Computed values

ZrOsIr4 (P4/mmm) / r2SCAN / total magnetic moment per formula unit 0.00 μB
Ba2CrFeO5 (Cc) / r2SCAN / total magnetic moment per formula unit 0.00 μB
CuCd2As2O8 (P-1) / PBEsol+SOC (remark: other calculations of this phase find no net moment) / total magnetic moment per formula unit 1.00 μB
Rb4CrPtF12 (R-3m) / HSE06 (remark: another spin order may be lower) / total magnetic moment per formula unit 2.00 μB
MgB50C2 (P222) / r2SCAN / total magnetic moment per formula unit 0.00 μB
NbVGa (Imma) / r2SCAN / total magnetic moment per formula unit 0.00 μB
CoRh4Ni2Cu (P4mm) / r2SCAN (remark: another spin order may be lower) / total magnetic moment per formula unit 7.53 μB
BaNaNiF6 (C2) / HSE06 (remark: another spin order may be lower) / total magnetic moment per formula unit 1.00 μB
NaSr2LuSi2O8 (P2_1/c) / r2SCAN / total magnetic moment per formula unit 0.00 μB
Co5Rh (Cmmm) / r2SCAN / total magnetic moment per formula unit 10.51 μB
Pd6CuTe (Fm-3m) / r2SCAN / total magnetic moment per formula unit 0.00 μB
KCoO2 (R-3m) / r²SCAN+rVV10 / total magnetic moment per formula unit 0.00 μB